DFT results

crystal & symmetry & functional & result \\
\hline
orthorhombic Li$_{2}$ZnPdF$_{8}$ & No. 65 & r2SCAN meta-GGA & E above hull 42 meV/atom; cohesion energy 3.64 eV atom⁻¹; density 4.20 g/cm3 \\
monoclinic K$_{2}$Li$_{2}$PuO$_{4}$ & No. 12 & r2SCAN meta-GGA & E above hull 17 meV/atom; cohesion energy 4.51 eV atom⁻¹; density 5.21 g/cm3; formation enthalpy with spin-orbit coupling -2.364 eV atom⁻¹ \\